DFT results

According to r2SCAN, Cs3Ag2O4 [Cmcm] has a field gradient Vzz (O) of -10.6 ×10²¹ V/m², a field gradient's asymmetry (O) of 0.77, a quadrupole coupling size (O) of 6.54 MHz and a highest NQR line (O) of 1.80 MHz.
According to r²SCAN+U, Ba2Cu(BO3)2 [C2/m] has a field gradient Vzz (Ba) of 11.1 ×10²¹ V/m², a field gradient's asymmetry (Ba) of 0.12, a quadrupole coupling size (Ba) of 63.3 MHz, a highest NQR line (Ba) of 31.7 MHz, a field gradient Vzz (Cu) of -6.06 ×10²¹ V/m² and a field gradient's asymmetry (Cu) of 0.16.
According to r²SCAN+rVV10, monoclinic C₁₀H₁₆Ga₂ [P2₁/c] has a field gradient Vzz (Ga) of 36.3 ×10²¹ V/m², a field gradient's asymmetry (Ga) of 0.13, a quadrupole coupling size (Ga) of 150 MHz and a highest NQR line (Ga) of 75.2 MHz.
According to r2SCAN, tetragonal Ti₂AuGa₂ [P4/mbm] has a field gradient Vzz (Ti) of -3.53 ×10²¹ V/m², a field gradient's asymmetry (Ti) of 0.21, a quadrupole coupling size (Ti) of 21.1 MHz, a highest NQR line (Ti) of 4.50 MHz, a field gradient Vzz (Ga) of -5.14 ×10²¹ V/m² and a field gradient's asymmetry (Ga) of 0.06.
At the r2SCAN level, CaZr2IrO8 [Cmmm] shows a field gradient Vzz (Ca) of 4.95 ×10²¹ V/m², a field gradient's asymmetry (Ca) of 0.98, a quadrupole coupling size (Ca) of 4.89 MHz, a highest NQR line (Ca) of 0.938 MHz, a field gradient Vzz (Zr) of 6.20 ×10²¹ V/m² and a field gradient's asymmetry (Zr) of 0.47.
According to r²SCAN+rVV10, BaSrAs3 [Cmmm] has a field gradient Vzz (Sr) of 4.04 ×10²¹ V/m², a field gradient's asymmetry (Sr) of 0.62, a quadrupole coupling size (Sr) of 29.8 MHz and a highest NQR line (Sr) of 4.81 MHz.
At the r2SCAN level, cubic Ca₆Zn₁₆N [Im3̄m] shows a field gradient Vzz (Ca) of -3.90 ×10²¹ V/m², a field gradient's asymmetry (Ca) of 0.00, a quadrupole coupling size (Ca) of 3.85 MHz, a highest NQR line (Ca) of 0.824 MHz and a field gradient Vzz (N) of 0.00 ×10²¹ V/m².
According to r2SCAN, Ba2LaZrO6 [C2/m] has a field gradient Vzz (Ba) of -6.31 ×10²¹ V/m², a field gradient's asymmetry (Ba) of 0.76, a quadrupole coupling size (Ba) of 36.0 MHz, a highest NQR line (Ba) of 19.7 MHz, a field gradient Vzz (La) of -3.31 ×10²¹ V/m² and a field gradient's asymmetry (La) of 0.42.
According to r²SCAN+rVV10, tetragonal BaCaZn [P4/nmm] has a field gradient Vzz (Ba) of -4.83 ×10²¹ V/m², a field gradient's asymmetry (Ba) of 0.00, a quadrupole coupling size (Ba) of 27.5 MHz, a highest NQR line (Ba) of 13.8 MHz, a field gradient Vzz (Ca) of 0.98 ×10²¹ V/m² and a field gradient's asymmetry (Ca) of 0.00.
At the r2SCAN level, trigonal RaZnO₂ [P3₁21] shows a field gradient Vzz (Ra) of 13.7 ×10²¹ V/m², a field gradient's asymmetry (Ra) of 0.71, a field gradient Vzz (Zn) of -6.74 ×10²¹ V/m², a field gradient's asymmetry (Zn) of 0.24, a quadrupole coupling size (Zn) of 19.9 MHz and a highest NQR line (Zn) of 5.90 MHz.
At the r²SCAN+rVV10 level, tetragonal Ba₂NiSbN [P4/mmm] shows a field gradient Vzz (N) of -3.94 ×10²¹ V/m², a field gradient's asymmetry (N) of 0.00, a quadrupole coupling size (N) of 1.95 MHz and a highest NQR line (N) of 1.46 MHz.
At the r2SCAN level, orthorhombic Y₂ScMg [Imm2] shows a field gradient Vzz (Sc) of 3.05 ×10²¹ V/m², a field gradient's asymmetry (Sc) of 0.07, a quadrupole coupling size (Sc) of 16.2 MHz, a highest NQR line (Sc) of 3.47 MHz, a field gradient Vzz (Mg) of -0.11 ×10²¹ V/m² and a field gradient's asymmetry (Mg) of 0.48.
At the r2SCAN level, rhombohedral Na₂Nb₂MoS₆ [R32] shows a field gradient Vzz (S) of 3.62 ×10²¹ V/m², a field gradient's asymmetry (S) of 0.79, a quadrupole coupling size (S) of 6.08 MHz and a highest NQR line (S) of 3.34 MHz.
At the r2SCAN level, orthorhombic SrCaAuZn [Amm2] shows a field gradient Vzz (Sr) of -2.56 ×10²¹ V/m², a field gradient's asymmetry (Sr) of 0.50, a quadrupole coupling size (Sr) of 18.9 MHz, a highest NQR line (Sr) of 3.08 MHz, a field gradient Vzz (Ca) of -0.86 ×10²¹ V/m² and a field gradient's asymmetry (Ca) of 0.46.
At the r2SCAN level, hexagonal Sc₃RuGa₃Si₂ [P6̄2m] shows a field gradient Vzz (Si) of -2.62 ×10²¹ V/m² and a field gradient's asymmetry (Si) of 0.00.
According to r2SCAN, monoclinic Zn₆Ga₂Al [C2/m] has a field gradient Vzz (Ga) of 5.37 ×10²¹ V/m², a field gradient's asymmetry (Ga) of 0.94, a quadrupole coupling size (Ga) of 22.2 MHz, a highest NQR line (Ga) of 12.6 MHz, a field gradient Vzz (Al) of -1.50 ×10²¹ V/m² and a field gradient's asymmetry (Al) of 0.25.
According to r²SCAN+rVV10, monoclinic C₄H₆NO₅Rh [P2₁/c] has a field gradient Vzz (N) of 7.64 ×10²¹ V/m², a field gradient's asymmetry (N) of 0.79, a quadrupole coupling size (N) of 3.78 MHz, a highest NQR line (N) of 3.58 MHz, a field gradient Vzz (Rh) of 8.02 ×10²¹ V/m² and a field gradient's asymmetry (Rh) of 0.45.
At the r²SCAN+rVV10 level, monoclinic BaP₂ [C2/m] shows a field gradient Vzz (Ba) of -5.47 ×10²¹ V/m², a field gradient's asymmetry (Ba) of 0.13, a quadrupole coupling size (Ba) of 31.2 MHz and a highest NQR line (Ba) of 15.7 MHz.
At the r²SCAN+rVV10 level, LaYAg2Bi4 [P4mm] shows a field gradient Vzz (La) of 2.80 ×10²¹ V/m², a field gradient's asymmetry (La) of 0.00, a quadrupole coupling size (La) of 13.9 MHz, a highest NQR line (La) of 2.99 MHz, a field gradient Vzz (Y) of 0.03 ×10²¹ V/m² and a field gradient Vzz (Ag) of 0.41 ×10²¹ V/m².
At the r²SCAN+rVV10 level, trigonal RaMgBiH [P3m1] shows a field gradient Vzz (Ra) of 10.6 ×10²¹ V/m², a field gradient's asymmetry (Ra) of 0.00, a field gradient Vzz (Mg) of -0.27 ×10²¹ V/m², a field gradient's asymmetry (Mg) of 0.00, a quadrupole coupling size (Mg) of 1.32 MHz and a highest NQR line (Mg) of 0.396 MHz.
According to r2SCAN, tetragonal Ag₂CuSbS₄ [I4̄2m] has a field gradient Vzz (Ag) of -6.14 ×10²¹ V/m², a field gradient's asymmetry (Ag) of 0.00, a field gradient Vzz (Cu) of 3.76 ×10²¹ V/m², a field gradient's asymmetry (Cu) of 0.00, a quadrupole coupling size (Cu) of 20.0 MHz and a highest NQR line (Cu) of 10.0 MHz.
At the r2SCAN level, orthorhombic Ca₂NiPt₂ [Immm] shows a field gradient Vzz (Ca) of -2.70 ×10²¹ V/m², a field gradient's asymmetry (Ca) of 0.64, a quadrupole coupling size (Ca) of 2.67 MHz, a highest NQR line (Ca) of 0.546 MHz, a field gradient Vzz (Ni) of 2.32 ×10²¹ V/m² and a field gradient's asymmetry (Ni) of 0.50.
At the r²SCAN+rVV10 level, rhombohedral NaAc₂PaSe₆ [R3] shows a field gradient Vzz (Na) of 0.24 ×10²¹ V/m², a field gradient's asymmetry (Na) of 0.00, a quadrupole coupling size (Na) of 0.600 MHz, a highest NQR line (Na) of 0.300 MHz, a field gradient Vzz (Pa) of 1.48 ×10²¹ V/m² and a field gradient's asymmetry (Pa) of 0.00.
According to r²SCAN+U, CeAl2AmO6 [Imm2] has a field gradient Vzz (Al) of -0.29 ×10²¹ V/m², a field gradient's asymmetry (Al) of 0.68, a quadrupole coupling size (Al) of 1.02 MHz and a highest NQR line (Al) of 0.284 MHz.
At the r2SCAN level, tetragonal Mn₃Co₄Sb [I4/mmm] shows a field gradient Vzz (Co) of -1.18 ×10²¹ V/m², a field gradient's asymmetry (Co) of 0.59, a quadrupole coupling size (Co) of 12.0 MHz, a highest NQR line (Co) of 2.48 MHz, a field gradient Vzz (Sb) of 1.25 ×10²¹ V/m² and a field gradient's asymmetry (Sb) of 0.00.
At the r2SCAN level, orthorhombic CaLaGa₃ [Cmcm] shows a field gradient Vzz (Ca) of -0.96 ×10²¹ V/m², a field gradient's asymmetry (Ca) of 0.48, a quadrupole coupling size (Ca) of 0.948 MHz, a highest NQR line (Ca) of 0.198 MHz, a field gradient Vzz (La) of -3.02 ×10²¹ V/m² and a field gradient's asymmetry (La) of 0.17.
At the r2SCAN level, monoclinic Mg₃In₂Ga₄ [C2/c] shows a field gradient Vzz (In) of -3.41 ×10²¹ V/m², a field gradient's asymmetry (In) of 0.75, a quadrupole coupling size (In) of 63.7 MHz and a highest NQR line (In) of 10.1 MHz.
At the r²SCAN+rVV10 level, monoclinic Hf₂NbSe₆ [C2/m] shows a field gradient Vzz (Hf) of -8.57 ×10²¹ V/m², a field gradient's asymmetry (Hf) of 0.37, a quadrupole coupling size (Hf) of 698 MHz, a highest NQR line (Hf) of 148 MHz, a field gradient Vzz (Nb) of -6.08 ×10²¹ V/m² and a field gradient's asymmetry (Nb) of 0.61.
At the r2SCAN level, orthorhombic SrAu₂Al [Pnma] shows a field gradient Vzz (Sr) of -1.45 ×10²¹ V/m², a field gradient's asymmetry (Sr) of 0.05, a quadrupole coupling size (Sr) of 10.7 MHz, a highest NQR line (Sr) of 1.78 MHz, a field gradient Vzz (Al) of 1.37 ×10²¹ V/m² and a field gradient's asymmetry (Al) of 0.28.
According to r²SCAN+rVV10, rhombohedral Ca₃YSc₃Te₈ [R3̄m] has a field gradient Vzz (Ca) of 0.33 ×10²¹ V/m², a field gradient's asymmetry (Ca) of 0.43, a quadrupole coupling size (Ca) of 0.329 MHz, a highest NQR line (Ca) of 0.069 MHz, a field gradient Vzz (Y) of -0.25 ×10²¹ V/m² and a field gradient's asymmetry (Y) of 0.00.
At the r2SCAN level, α-NaNH₂ [Fddd] shows a field gradient Vzz (Na) of -1.07 ×10²¹ V/m², a field gradient's asymmetry (Na) of 0.50, a quadrupole coupling size (Na) of 2.70 MHz, a highest NQR line (Na) of 1.40 MHz, a field gradient Vzz (N) of -7.40 ×10²¹ V/m² and a field gradient's asymmetry (N) of 0.83.
According to r2SCAN, hexagonal Y₃Ni₂In₄ [P6̄] has a field gradient Vzz (Y) of 1.84 ×10²¹ V/m² and a field gradient's asymmetry (Y) of 0.90.